When K2CdO2 (I4/mmm) is calculated with DFT (PBEsol), the CBM effective mass is 0.70 m0.